When La8CoIr2 (C2/m, monoclinic) is calculated with r²SCAN, the plasma frequency ω_p is 2.01 eV, the square root of the mean-square Fermi velocity is 2.60 ×10⁵ m/s, the bulk resistivity × electron mean free path is 33.6 ×10⁻¹⁶ Ω m², the minimum plasma frequency is 1.85 eV, the maximum plasma frequency is 2.09 eV and the best-axis ρλ is 30.9 ×10⁻¹⁶ Ω m².